Computed values

Calculations on Zn$_{3}$Hg$_{2}$MgSe$_{6}$ (P3m1) with DFT-PBEsol yield a unit cell volume of 300.8 Å³ and a number of atoms in the cell of 12.